Computed values

Task: estimate the r2SCAN+rVV10 result for HgAl2Po4 (space group I-4).
Answer: formation enthalpy -0.23 eV per atom

Q: What does HSE give for NiV2O6 (space group P42/mnm)?
A: The calculated E_gap is 1.54 eV.

Q: What does r²SCAN give for K3Ga2(PO4)3 (space group Pna2_1)?
A: The electron effective mass m_e* along the c direction is 0.57 mₑ, the electron effective mass along [010] is 0.57 mₑ and the m_e*[100] is 0.58 mₑ.

Task: estimate the r2SCAN+rVV10 result for a (0001)-oriented 1T-PdTe2 surface (Te termination above Pd).
Answer: Δz of surface Te (positive away from the slab center) -0.02 Å

Task: estimate the r2SCAN shifted to the HSE06 gap result for SiPN3 (space group Cc).
Answer: real part of the refractive index at 589 nm with the electric field 6° off the a axis 1.93, refractive index at 589 nm nearly normal to the ab plane 1.95 and refractive index for 589 nm light polarised parallel to the b-axis 2.03

Task: estimate the r2SCAN + SOC result for ZnSiF6 (space group R-3).
Answer: valence-band spin-splitting energy 0.00 meV, spin-splitting coefficient α_VB 0.00 eV Å, magnitude of the conduction-band spin splitting 0.00 meV and spin-splitting parameter α of the conduction band 0.00 eV Å

Task: estimate the r²SCAN result for K2HfF4Br2 (space group C2/m) (remark: doubtful).
Answer: conduction-band effective mass 0.52 mₑ

Q: What does GGA-PBEsol give for Hf4SbAs3Bi4 (space group I4mm) (remark: doubtful: the cell and its end members may not have kept one structure)?
A: The enthalpy of mixing ΔH_mix from the P4/nmm end members HfAsBi and HfSbBi is 20.75 meV/atom.